Crystal  Space group  Theory  Remark  Result
Li2HgBr4  #121  DFT-PBEsol  -  unit-cell volume 397.6 Å³; number of atoms in the cell 14
Sc4Nb4SnGe3  #107  HISS+SOC  -  unit cell volume 467.2 Å³; number of atoms in the cell 24; volume per atom 19.47 Å³
YGa2N3  Cm  PET-MAD-S 1.6 (machine-learned potential)  -  conventional cell volume (Z = 4) 324.1 Å³; volume per atom 13.50 Å³
Sn2GeZnO4  #6  SCAN+rVV10  -  unit cell volume 134.7 Å³; number of formula units Z 1
Sn2GeSeTe2  #156  DFT-PBEsol  -  cell volume 167.4 Å³; number of atoms in the cell 6
Ba3CaP4As4  #8  DFT-r2SCAN  doubtful: it relaxed to a cell whose proportions differ from the given one's by over 8%  conventional cell volume (24 atoms) 635.6 Å³
GdYIn2Al4  P4/mmm  DFT-HSE06  -  volume of the unit cell 168.4 Å³; number of formula units Z 1; volume per atom 21.05 Å³
ScAlN2  #166  DFT-PBE  -  unit-cell volume (hexagonal axes) 119.9 Å³; number of formula units Z 3
YP12I3  P-1  r2SCAN+rVV10  -  cell volume (32 atoms) 797.8 Å³; volume per atom 24.93 Å³
CrSb2  #58  PET-OMat-S (machine-learned potential)  doubtful: it relaxed to a cell whose proportions differ from the given one's by over 8%  unit cell volume (Z = 2) 142.2 Å³
La2Ni3Zn2  #12  DFT-r2SCAN  -  cell volume V 278.2 Å³; number of formula units Z 2
CsNaCdS2  I-4m2  r2SCAN+D3(BJ)  -  unit cell volume 273.1 Å³; number of formula units Z 2; volume per atom 27.31 Å³
MgPdNiIn  #216  r2SCAN-L  -  unit-cell volume (16 atoms) 252.5 Å³; volume per atom 15.78 Å³
Cs2Np2ZrSe6  #12  r2SCAN+rVV10  -  unit cell volume 755.0 Å³; number of atoms in the cell 22
KSrCO3F  P-6m2  DFT (LDA)  -  unit cell volume (Z = 1) 104.0 Å³
TaAl4  R-3m  EAM (force field)  doubtful: it relaxed to a cell whose proportions differ from the given one's by over 8%  unit cell volume (hexagonal axes) 253.8 Å³; number of formula units Z 3